Calculated properties

r2SCAN+U gives cubic Ca7Ce8Re8TlH48 (space group F-43m) (remark: the magnetic order is undecided) a total magnetic moment per formula unit of 7.00 μB.
r2SCAN meta-GGA gives tetragonal Y5Ga2As (space group I4/mcm) a net moment per formula unit of 0.28 μB.
PBEsol+U gives CsTlMnCl4Br2 (space group I-4m2) (remark: another spin order may be lower) a net moment per formula unit of 3.00 μB.
PBE+U predicts that monoclinic Ca4MnFe8O17 (space group C2) (remark: another spin order may be lower) has a total magnetic moment of 15.0 μB per formula unit.
r2SCAN meta-GGA predicts that hexagonal Ru2CoCu (space group P-6m2) (remark: doubtful; another spin order may be lower) has a net moment per formula unit of 1.75 μB.
r2SCAN meta-GGA gives hexagonal Sc3Al (space group P6_3/mmc) a magnetic moment of 1.6 μB per formula unit.
r2SCAN meta-GGA predicts that orthorhombic ScInS3 (space group Cmc2_1) has a total magnetic moment of 0.00 μB per formula unit.
DFT (PBE) predicts that monoclinic ScV5Ge5 (space group C2/m) has a magnetic moment per formula unit of 0.00 μB.
r2SCAN+rVV10 gives orthorhombic Cs2P2S6 (space group Immm) a net magnetic moment of 0.00 μB per formula unit.
rMS-RPBEl gives FeCoPtPd (space group Pmmm) (remark: another spin order may be lower) a total magnetic moment of 5.76 μB/formula unit.
r2SCAN meta-GGA predicts that tetragonal ZrNbTc (space group P4/nmm) has a magnetic moment of 0.00 μB/formula unit.
r2SCAN meta-GGA gives LiIn4AlS8 (space group F-43m) a magnetic moment of 0.00 μB/formula unit.
r2SCAN meta-GGA gives tetragonal TiVC (space group I-42d) a net moment of 0.00 μB/formula unit.
DFT (PBE) predicts that tetragonal Ni2GaGe4 (space group P4/mbm) has a total spin moment of 0.00 μB/formula unit.
r2SCANh gives cubic Cu3VTe4 (space group P-43m) a total spin moment of 0.00 μB per formula unit.
DFT (PBE) gives hexagonal Co6B2Pb5 (space group P-62m) a total spin moment of 0.00 μB/formula unit.
HSE06 hybrid DFT gives trigonal MoMnGaC (space group P-3m1) (remark: another spin order may be lower) a magnetic moment per formula unit of 2.88 μB.
DFT (PBEsol) predicts that NdCuSi (space group P63/mmc) (remark: other calculations of this phase find no net moment) has a magnetic moment per formula unit of 3.21 μB.
r2SCAN+U predicts that rhombohedral NaNiAsO4 (space group R-3) has a magnetic moment of 0.00 μB/formula unit.
HLE17 gives trigonal RuPdPtO6 (space group P312) (remark: another spin order may be lower) a net magnetic moment per f.u. of 2.00 μB.
r2SCAN+rVV10 gives tetragonal GaAlTe5 (space group I-4) a total spin moment of 0.00 μB/formula unit.
r2SCAN meta-GGA gives trigonal Ni3Pd2Sb6 (space group P-3m1) a net magnetic moment of 0.00 μB/formula unit.
r2SCAN meta-GGA gives trigonal Ti16Cu11P16Te8 (space group P-3m1) a total spin moment per formula unit of 0.00 μB.
PBE+U gives orthorhombic Gd2Fe7P4 (space group Pmn2_1) (remark: another spin order may be lower) a magnetic moment per formula unit of 17.2 μB.